formula & space group & functional & remark & result & lab value \\
\hline
Ca$_2$RbCsAs$_2$ & P4mm & DFT-HSE06 & - & calculated smallest direct band-gap energy E$_g$,dir 2.34 eV; calculated energy gap including spin-orbit interaction 2.04 eV & - \\
barium monoferrite (BaFe2S4) & I4/m & DFT-HSE06 & - & calculated smallest direct band-gap energy E$_g$,dir 2.66 eV & - \\
beta-LiZnPO$_4$·H$_2$O & - & DFT-HSE06 & - & calculated smallest direct band-gap energy E$_g$,dir 6.49 eV; calculated energy gap including spin-orbit interaction 6.42 eV & - \\
Y3GaTe6 & Cmc21 & DFT-HSE06 & - & calculated smallest direct band-gap energy E$_g$,dir 1.49 eV; calculated energy gap including spin-orbit interaction 1.17 eV; calculated direct band gap with SOC 1.34 eV & - \\
AcHI$_2$ & R3m & r2SCAN+rVV10 & - & calculated smallest direct band-gap energy E$_g$,dir 3.93 eV; calculated energy gap including spin-orbit interaction 3.79 eV & - \\
rutile-like manganese dicyanamide & - & DFT-HSE06 & - & calculated smallest direct band-gap energy E$_g$,dir 4.91 eV & - \\
WZrO$_4$ & I4$_1$/amd & r2SCAN+U & - & calculated smallest direct band-gap energy E$_g$,dir 3.07 eV & - \\
Al$_2$InN$_3$ & Cmc2$_1$ & DFT-HSE06 & - & calculated smallest direct band-gap energy E$_g$,dir 3.54 eV; calculated energy gap including spin-orbit interaction 3.54 eV & - \\
tetragonal Y$_2$Ge$_2$O$_7$ & - & DFT-HSE06 & - & calculated smallest direct band-gap energy E$_g$,dir 5.83 eV; calculated energy gap including spin-orbit interaction 5.82 eV & - \\
TiO2 & Pnnm & DFT-r2SCAN & - & calculated smallest direct band-gap energy E$_g$,dir 2.68 eV & TiO2 (anatase, I41/amd): smallest direct gap = 3.5 eV \\
RbTlSnF6 & P-31c & DFT-HSE06 & - & calculated smallest direct band-gap energy E$_g$,dir 5.29 eV; calculated energy gap including spin-orbit interaction 5.01 eV; calculated direct band gap with SOC 5.12 eV & - \\
C$_4$H$_8$Cl$_3$MnN & Cmc2$_1$ & DFT-HSE06 & - & calculated smallest direct band-gap energy E$_g$,dir 5.36 eV & - \\
β-Mo$_2$HfO$_8$ & - & DFT-HSE06 & - & calculated smallest direct band-gap energy E$_g$,dir 4.55 eV; density 5.79 g/cm^3; decomposition energy (negative if stable) 44 meV atom⁻¹ & - \\
FeNaP$_2$O$_8$ & P-1 & DFT-HSE06 & - & calculated smallest direct band-gap energy E$_g$,dir 3.99 eV & - \\
GaNaO$_2$ & Pna2$_1$ & DFT-HSE06 & - & calculated smallest direct band-gap energy E$_g$,dir 4.65 eV; density 3.91 g/cm^3; decomposition energy (negative if stable) -136 meV atom⁻¹ & density = 3.91 g/cm³ (β-NaFeO2 type) \\
Tl4USe5 & I4/m & DFT-HSE06 & - & calculated smallest direct band-gap energy E$_g$,dir 1.53 eV; calculated energy gap including spin-orbit interaction 1.13 eV; calculated direct band gap with SOC 1.13 eV & - \\
ScGdO$_3$ & Pnma & DFT-HSE06 & - & calculated smallest direct band-gap energy E$_g$,dir 6.19 eV; calculated energy gap including spin-orbit interaction 6.16 eV & - \\
CuLi$_5$Se$_3$ & C2/c & DFT-HSE06 & - & calculated smallest direct band-gap energy E$_g$,dir 2.95 eV; calculated energy gap including spin-orbit interaction 2.93 eV & - \\
MgVO2 & P2/c & DFT-HSE06 & - & calculated smallest direct band-gap energy E$_g$,dir 3.38 eV & - \\
spinel MgY$_2$Te$_4$ & - & DFT-r2SCAN & - & calculated smallest direct band-gap energy E$_g$,dir 1.06 eV & - \\
NaCa3Sb2H & Immm & DFT-HSE06 & - & calculated smallest direct band-gap energy E$_g$,dir 1.91 eV; calculated energy gap including spin-orbit interaction 1.45 eV; calculated direct band gap with SOC 1.81 eV & - \\
BiAlTeCl4 & I-4 & DFT-HSE06 & - & calculated smallest direct band-gap energy E$_g$,dir 2.88 eV; calculated energy gap including spin-orbit interaction 1.41 eV & - \\
C6H5Cu2N5 & P21/c & DFT-HSE06 & - & calculated smallest direct band-gap energy E$_g$,dir 3.01 eV; calculated energy gap including spin-orbit interaction 2.99 eV & - \\
ThTlLiSe$_3$ & Cmcm & DFT-HSE06 & - & calculated smallest direct band-gap energy E$_g$,dir 2.80 eV; calculated energy gap including spin-orbit interaction 2.54 eV; calculated direct band gap with SOC 2.74 eV & - \\
NbPrBa$_2$O$_6$ & R-3 & DFT-HSE06 & 4f levels left out & calculated smallest direct band-gap energy E$_g$,dir 4.63 eV & - \\
SrMoO$_6$Se & P-1 & DFT-r2SCAN & - & calculated smallest direct band-gap energy E$_g$,dir 2.71 eV & - \\
half-Heusler RhTiSb & - & GW (G0W0@r2SCAN) & - & calculated smallest direct band-gap energy E$_g$,dir 1.93 eV; quasi-particle pole strength at the valence band top 0.71; Z(CBM) 0.68; calculated energy gap including spin-orbit interaction 1.09 eV; calculated direct band gap with SOC 1.91 eV & - \\
MgAg$_2$O$_2$ & I-42d & DFT-r2SCAN & - & calculated smallest direct band-gap energy E$_g$,dir 0.41 eV & - \\
CoNiP$_2$S$_6$ & C2 & DFT-HSE06 & - & calculated smallest direct band-gap energy E$_g$,dir 2.89 eV & - \\
VPaKO$_4$ & Imma & r2SCAN+U & - & calculated smallest direct band-gap energy E$_g$,dir 1.38 eV; calculated energy gap including spin-orbit interaction 1.28 eV & - \\
MgSiTe5 & I-4 & DFT-HSE06 & - & calculated smallest direct band-gap energy E$_g$,dir 1.77 eV; calculated energy gap including spin-orbit interaction 1.57 eV & - \\
Mg$_2$NaIO$_6$ & Pnnm & DFT-HSE06 & - & calculated smallest direct band-gap energy E$_g$,dir 4.47 eV; calculated energy gap including spin-orbit interaction 4.48 eV; calculated direct band gap with SOC 4.48 eV & - \\